First-principles data

* Zr2Ni2Si3 (Cmcm): r2SCAN average net Bader charge per Zr atom 1.56 e, average net Bader charge per Ni atom -0.57 e, average net Bader charge per Si atom -0.66 e
* alpha-Gd2Si2O7, at 300 K: r2SCAN third-order force as a percentage of the second-order force for classical thermal displacements 13, percent 4-phonon contribution to τ⁻¹ of heat-carrying phonons 12, percentage of lattice thermal conductivity from wave-like tunnelling 25
* ZrF4 (P42/m): r2SCAN rms displacement of Zr along c at 298 K 0.061 Å, root-mean-square displacement of zirconium perpendicular to the c axis at 298 K 0.059 Å, rms displacement of F along c at 298 K 0.101 Å, root-mean-square displacement of fluorine perpendicular to the c axis at 298 K 0.092 Å
* cubic Li9NS3 (Pm-3m), Pb-on-Li substitution (8-fold site), 1 in 36: AM05 (remark: doubtful: the moment doesn't fit the electron count, so bands are partly filled on this k-mesh) M_tot per cell 0.850 μB, maximum local spin moment 0.228 μB
* monoclinic TbHO2: r2SCAN magnetization M 1.50 μ_B/atom
* rhombohedral Cs2I5Cl (R-3m): HSE06 formation energy -0.93 eV atom⁻¹
* orthorhombic SnGe9 (Imm2), neutral Ge-site vacancy (site 5 of 5), 30-atom cell, Ge-rich: SevenNet-0 (machine-learned potential) E_f 1.12 eV
* Ba2Ni7F18 (P-1): r²SCAN+U shifted to the HSE06 gap n(0) 1.56, high-frequency dielectric constant 2.44, real refractive index (589 nm) 1.57, long-wavelength Δn 0.013, birefringence at 589 nm 0.014, reciprocal dispersive power 74
* orthorhombic La2In3Bi3 (Pmmm): r²SCAN+rVV10 formation energy -0.64 eV atom⁻¹
* tetragonal CaRh2Ge2 (I4/mmm): MACE-MPA-0 (machine-learned potential) mean atomic volume 18.4 Å³/atom
* MgO (Fm-3m), Ga on Mg's site next to N on O's site: HSE06 (remark: Ga_Mg–N_O(+4) may not be converged) metastable (4+/3+) CTL above the VBM 0.46 eV, metastable (4+/3+) CTL below the CBM 6.08 eV
* perovskite KZnF3 (Pm-3m), holes: HSE06 + SOC maximum power factor per unit relaxation time (PF/τ) at 300 K 39 ×10¹⁰ W/(m K² s), maximum power factor per unit relaxation time (PF/τ) at 600 K 70 ×10¹⁰ W/(m K² s), maximum power factor per unit relaxation time (PF/τ) at 900 K 93 ×10¹⁰ W/(m K² s)
* Ca2RhZn3 (R-3m): r2SCAN Ca 3d PDOS at EF (states/eV/Ca atom) 0.62, Rh 4d PDOS at EF (states/eV/Rh atom) 0.62, Zn 3d PDOS at EF (states/eV/Zn atom) 0.011
* orthorhombic Cr2Fe (Cmcm): PET-OMat-S (machine-learned potential) bulk modulus B0 162 GPa
* cubic TaN(100) covered by orthorhombic Pd3B(110), coincidence cell 2: r²SCAN+rVV10 ideal work of separation 2.63 J/m², shortest interatomic distance across the interface 2.09 Å, contact potential difference Φ(Pd3B) − Φ(TaN) 1.84 eV
* cubic SrB6 (Pm-3m), electrons as charge carriers: r²SCAN + SOC (remark: The undoped crystal's own electrons and holes change the coefficient by 10 μV/K or more up to 10¹⁹ per cm³ at 300 K, up to 10²⁰ at 600 K and up to 10²⁰ at 900 K, and the second set's often at heavier doping and lower temperature too. Those values, of which some even have their sign reversed, hang on the gap, and on giving electrons and holes the same relaxation time. r2SCAN usually makes a gap too narrow. HSE06 gives these bands a gap of 0.41 eV) thermoelectric power (TEP) at 300 K with doping of 1e+18 per cubic centimetre 3 μV/K, thermoelectric power (TEP) at 300 K with doping of 1e+19 per cubic centimetre -73 μV/K, thermoelectric power (TEP) at 300 K with doping of 1e+20 per cubic centimetre -77 μV/K